{"formula": "Rb2CuAuBr6", "sg": "I4/mmm", "xc": "r2SCAN", "electron effective mass [m_0]": 0.25}
{"formula": "Sc2S3", "sg": "Fddd", "xc": "HLE17", "remark": "doubtful", "electron effective mass [m_0]": 0.65}
{"formula": "CBr4", "sg": "I-42m", "xc": "r²SCAN+D3(BJ)", "electron effective mass [m_0]": 1.23}
{"formula": "W3MoTe6Se2", "sg": "P-6m2", "xc": "r²SCAN+rVV10", "electron effective mass [m_0]": 0.46}
{"formula": "Sr4MgO5", "sg": "I4/mmm", "xc": "r2SCAN", "electron effective mass [m_0]": 0.59}
{"formula": "RbNd(CO3)2", "sg": "C2/c", "xc": "r2SCAN", "electron effective mass [m_0]": 1.20}
{"formula": "Ca4Zr3O10", "sg": "I4/mmm", "xc": "PBEsol", "electron effective mass [m_0]": 0.52}
{"formula": "CaSnN2", "sg": "I-42d", "xc": "r2SCAN", "electron effective mass [m_0]": 0.28}